Computed values

Formula, Symmetry, Method, Remark, Result
trigonal C3 Hf1 Ta1 V1, P3m1, GGA-PBE, -, unit cell volume 262.9 Å³; number of atoms in the cell 24
InSbSe3, R3m, PBE+D4, -, unit cell volume (hexagonal axes) 388.2 Å³; number of atoms in the cell 15
Sr3Ti2PbO9, P-3m1, CAM-B3LYP, -, unit cell volume (15 atoms) 192.0 Å³
Ca3Ac2Sn4, P21/c, r²SCAN, -, unit cell volume 590.4 Å³; number of atoms in the cell 18
VPbO2, R-3m, MACE-MPA-0 (machine-learned potential), -, unit cell volume (hexagonal axes) 180.5 Å³; number of atoms in the cell 12
orthorhombic Ge2 Mo1 Si2 Ta1, Amm2, r²SCAN, -, unit cell volume 177.1 Å³; number of atoms in the cell 12
CdZnSeTe, R3m, PET-OMat-S (machine-learned potential), -, unit cell volume (hexagonal axes) 356.5 Å³; number of atoms in the cell 12
cubic Li7 Ni1, Fm-3m, r²SCAN, -, unit cell volume (Z = 4) 521.0 Å³; volume per atom 16.28 Å³
Pt5InAs, P4/mmm, GGA-PBE, -, unit cell volume (Z = 1) 117.8 Å³
hexagonal Li3Sb, P63/mmc, MS1, -, unit cell volume (Z = 2) 155.8 Å³
orthorhombic Mo1 O8 Ta2, Cmmm, vdW-DF-cx, -, unit cell volume (22 atoms) 304.9 Å³; volume per atom 13.86 Å³
cubic Al3 Cu1, Pm-3m, r²SCAN, -, unit cell volume (Z = 1) 58.96 Å³
rhombohedral Pb2 Sb2 Sr1, R-3m, GGA-PBEsol, -, "unit cell volume (hexagonal axes, 15 atoms) 503.7 Å³; volume per atom 33.58 Å³"
cubic K2 Te1, Fm-3m, GGA-PBEsol, -, unit cell volume 531.3 Å³; number of formula units Z 4; volume per atom 44.28 Å³
hexagonal In1 Se2 Ta1, P-6m2, r²SCAN, -, unit cell volume (4 atoms) 92.40 Å³; volume per atom 23.10 Å³
rock-salt LaO, -, r²SCAN, -, unit cell volume 136.5 Å³; number of atoms in the cell 8
cubic Pb1 Sn1, Pm-3m, GGA-PBEsol, -, unit cell volume (Z = 1) 56.01 Å³; volume per atom 28.00 Å³
tetragonal Cu8 Ga1, I4/mmm, SevenNet-l3i5 (machine-learned potential), -, unit cell volume (Z = 2) 218.7 Å³
tetragonal Hf3 Pd2 Ti1, P4mm, r2SCAN+rVV10, -, unit cell volume 109.4 Å³; number of formula units Z 1
tetragonal Mn2 Pt3, I4/mmm, r²SCAN, not the ground state, unit cell volume 150.3 Å³; number of formula units Z 2
brownmillerite-type Sr2MnGaO5, -, r²SCAN, -, unit cell volume (36 atoms) 479.2 Å³; volume per atom 13.31 Å³
orthorhombic Fr2 Pd3 S6 U1, Fmmm, r2SCAN+rVV10, -, unit cell volume 2573 Å³; number of atoms in the cell 96
monoclinic Al2 B1 Ga3 In2 P8, Pm, r²SCAN, -, unit cell volume 326.3 Å³; number of formula units Z 1
Cu4SiGeO8, I-4m2, SevenNet-0 (machine-learned potential), -, unit cell volume (28 atoms) 316.2 Å³